Calculated properties

DFT (PBEsol) run on Sc3CoAl4 (space group Im-3m) (remark: another spin order may be lower) finished: magnetic moment per formula unit = 1.35 μB
r2SCAN meta-GGA run on MnZnP (space group P4/nmm) finished: magnetic moment = 0.00 μB per formula unit
r2SCAN+D4 run on MoO3·H2O (space group P-1) finished: net magnetic moment = 0.00 μB/formula unit
r2SCAN meta-GGA run on orthorhombic CuIn12V3O28 (space group #44) finished: net magnetic moment = 0.00 μB/formula unit